Computed values

Compound & Space group & Theory & Calculated VBM–CBM gap [eV] \\
\hline
C$_{12}$H$_{18}$ & P$\bar{1}$, triclinic & HSE06 & 4.88 \\